Compound  Symmetry  Functional  Remark  Result
Cu$_{3}$Ni$_{2}$Co$_{2}$  No. 44  vdW-DF2  another spin order may be lower  total spin moment 3.86 μB/formula unit
Ga$_{3}$Pt$_{2}$Ge  No. 62  r2SCAN meta-GGA  -  total magnetic moment 0.00 μB/formula unit
Al$_{3}$Co$_{4}$V  No. 123  r2SCAN meta-GGA  another spin order may be lower  magnetic moment 2.54 μB per formula unit
CaInMoF₆  P-31c  r2SCAN+U  -  total magnetic moment 3.00 μB per formula unit
PtGe$_{2}$I$_{6}$  No. 43  r2SCAN+rVV10  -  magnetic moment 0.00 μB per formula unit
Be$_{2}$IrTa  No. 216  HSE06 hybrid DFT  -  total spin moment 0.00 μB/formula unit
Pt6Mn5Fe  C2/m  BEEF-vdW  another spin order may be lower  net moment 22.64 μB/formula unit
Fe$_{2}$Cu$_{2}$Sr$_{3}$O$_{5}$Se$_{2}$  No. 139  r2SCAN meta-GGA  other calculations of this phase find no net moment  magnetic moment 9.39 μB/formula unit